{"formula": "BaFeSn2F8", "sg": "#2", "xc": "r2SCAN+U shifted to the HSE06 gap", "onset of direct absorption at 1 per μm [eV]": 4.10, "computed onset above band gap [eV]": 0.69, "onset of direct absorption at 10 per μm [eV]": 4.55, "direct absorption at 589 nm [per μm]": 0.00, "efficiency of an ideal solar cell 0.5 μm thick by direct absorption [%]": 0.2}
{"formula": "Na2SrMnCl6", "sg": "#146", "xc": "r2SCAN+U+rVV10 shifted to the HSE06 gap", "onset of direct absorption at 1 per μm [eV]": 6.54, "computed onset above band gap [eV]": 0.84, "onset of direct absorption at 10 per μm [eV]": 6.67, "direct absorption at 589 nm [per μm]": 0.00, "efficiency of an ideal solar cell 0.5 μm thick by direct absorption [%]": 0.0}
{"formula": "Pb3(IO3)2Cl4", "sg": "#15", "xc": "r2SCAN shifted to the HSE06 gap", "onset of direct absorption at 1 per μm [eV]": 4.50, "computed onset above band gap [eV]": 0.12, "onset of direct absorption at 10 per μm [eV]": 4.68, "direct absorption at 589 nm [per μm]": 0.00, "efficiency of an ideal solar cell 0.5 μm thick by direct absorption [%]": 0.0}
{"formula": "LiAgF2", "sg": "#12", "xc": "r2SCAN shifted to the HSE06 gap", "onset of direct absorption at 1 per μm [eV]": 5.16, "computed onset above band gap [eV]": 1.81, "onset of direct absorption at 10 per μm [eV]": 5.47, "direct absorption at 589 nm [per μm]": 0.00, "efficiency of an ideal solar cell 0.5 μm thick by direct absorption [%]": 0.0}
{"formula": "RbNa2Cd2F7", "sg": "#139", "xc": "r2SCAN shifted to the HSE06 gap", "onset of direct absorption at 1 per μm [eV]": 6.96, "computed onset above band gap [eV]": 1.57, "onset of direct absorption at 10 per μm [eV]": 7.31, "direct absorption at 589 nm [per μm]": 0.00, "efficiency of an ideal solar cell 0.5 μm thick by direct absorption [%]": 0.0}
{"formula": "LuOBr", "sg": "#166", "xc": "r2SCAN+rVV10 shifted to the HSE06 gap", "onset of direct absorption at 1 per μm [eV]": 5.39, "computed onset above band gap [eV]": 0.33, "onset of direct absorption at 10 per μm [eV]": 6.30, "direct absorption at 589 nm [per μm]": 0.00, "efficiency of an ideal solar cell 0.5 μm thick by direct absorption [%]": 0.0}
{"formula": "Na2Sb(SO4)F3", "sg": "#64", "xc": "r2SCAN shifted to the HSE06 gap", "onset of direct absorption at 1 per μm [eV]": 6.12, "computed onset above band gap [eV]": 0.13, "onset of direct absorption at 10 per μm [eV]": 6.18, "direct absorption at 589 nm [per μm]": 0.00, "efficiency of an ideal solar cell 0.5 μm thick by direct absorption [%]": 0.0}
{"formula": "Bi2ZnTiO6", "sg": "#38", "xc": "r2SCAN shifted to the HSE06 gap", "onset of direct absorption at 1 per μm [eV]": 4.17, "computed onset above band gap [eV]": 0.28, "onset of direct absorption at 10 per μm [eV]": 4.76, "direct absorption at 589 nm [per μm]": 0.00, "efficiency of an ideal solar cell 0.5 μm thick by direct absorption [%]": 0.0}